Calculated properties

## 2H-WSe2
GFN1-xTB (tight binding) results
cell volume V: 113.1 Å³
number of formula units Z: 2
volume per atom: 18.85 Å³

## Ti5AlMo3Ni3 (Cmm2)
MACE-MPA-0 (machine-learned potential) results
cell volume V (Z = 2): 349.7 Å³

## Sn2Pb11Si (R3m)
PET-MAD-S 1.6 (machine-learned potential) results
unit-cell volume (hexagonal axes): 1632 Å³
number of formula units Z: 3
volume per atom: 38.85 Å³

## ScOBr (Imma)
LDA results
unit cell volume: 235.1 Å³
number of formula units Z: 4

## Mg3CdZn4Te8 (P3m1)
r²SCAN results
volume of the unit cell: 500.9 Å³
number of atoms in the cell: 16

## Sr2GaSiP (P21/m)
GGA-PBEsol results
unit cell volume: 271.9 Å³
number of formula units Z: 2

## InCu2PSe4 (I-42m)
vdW-DF-cx results
conventional cell volume: 387.6 Å³
number of atoms in the cell: 16

## Ge2S3Te (Pmn21)
rev-vdW-DF2 results
remark: doubtful: it relaxed to a cell whose proportions differ from the given one's by over 8%
unit cell volume: 276.5 Å³
number of formula units Z: 2

## Ag2Hg (P6/mmm)
PET-OMAD-S (machine-learned potential) results
unit-cell volume: 54.44 Å³
number of atoms in the cell: 3
volume per atom: 18.15 Å³

## Zr2AuGa (P4/mmm)
r²SCAN results
cell volume: 76.00 Å³
number of formula units Z: 1

## Nb3NiAl3Si2 (P-62m)
r²SCAN results
unit cell volume: 131.6 Å³
number of atoms in the cell: 9
volume per atom: 14.62 Å³

## InPN2 (P3m1)
PET-OMAD-S (machine-learned potential) results
unit cell volume: 56.13 Å³
number of atoms in the cell: 4

## Sc2InAlGa2N6 (Pm)
r2SCAN+D3(BJ)-ATM results
volume of the conventional unit cell (12 atoms): 124.2 Å³

## BaYLiAg (I4/mmm)
SevenNet-l3i5 (machine-learned potential) results
volume of the conventional unit cell: 502.9 Å³
number of atoms in the cell: 16
volume per atom: 31.43 Å³

## SrMgCu2Zn2 (P-3m1)
r2SCAN+SOC results
unit cell volume: 116.2 Å³
number of formula units Z: 1

## Ba3MgS4 (Pm-3m)
PET-OMAD-S (machine-learned potential) results
unit cell volume: 234.1 Å³
number of formula units Z: 1
volume per atom: 29.27 Å³

## TiMoN (P4/nmm)
r²SCAN results
cell volume (Z = 2): 70.87 Å³

## FeAu2Ni4 (R-3m)
EAM (force field) results
unit-cell volume (hexagonal axes): 272.3 Å³
number of atoms in the cell: 21

## K2H2TeO5 (P-1)
GGA-PBEsol results
volume of the conventional unit cell (Z = 2): 294.6 Å³

## Cs2Rh3Hg2Pb5 (P6/mmm)
r²SCAN results
volume of the conventional unit cell: 381.1 Å³
number of atoms in the cell: 12

## LaRhGa4 (Cmcm)
r2SCAN+rVV10 results
volume of the conventional unit cell: 451.4 Å³
number of formula units Z: 4

## Sc4IrAg2Zn (R-3m)
r²SCAN results
unit cell volume (hexagonal axes): 447.9 Å³
number of formula units Z: 3
volume per atom: 18.66 Å³

## MgP2O6 (C2/c)
HSE results
unit cell volume (Z = 4): 410.0 Å³

## LaTa8N (I4mm)
r²SCAN results
volume of the conventional unit cell (20 atoms): 380.8 Å³
volume per atom: 19.04 Å³

## zinc-blende AlP
GGA-PBEsol results
cell volume: 163.6 Å³
number of atoms in the cell: 8
volume per atom: 20.45 Å³

## AgAu3Al4 (I4mm)
PET-OMAD-S (machine-learned potential) results
cell volume V (Z = 2): 261.2 Å³

## HfNb4C5 (R-3m)
vdW-DF3-opt2 results
unit cell volume (hexagonal axes, Z = 3): 341.2 Å³

## Zr3TeSe2 (R32)
HSE results
volume of the unit cell (hexagonal axes, Z = 3): 380.4 Å³
volume per atom: 21.13 Å³

## SrPd2GeP (I4mm)
r²SCAN results
unit-cell volume: 187.0 Å³
number of atoms in the cell: 10
volume per atom: 18.70 Å³

## RaSnSe2S (Pnma)
r2SCAN+rVV10 results
volume of the unit cell (20 atoms): 563.8 Å³

## CaPbLuTaO6 (P21)
r²SCAN results
conventional cell volume: 268.4 Å³
number of formula units Z: 2

## HfZrMo3W (R3m)
SevenNet-0 (machine-learned potential) results
unit-cell volume (hexagonal axes): 331.4 Å³
number of atoms in the cell: 18
volume per atom: 18.41 Å³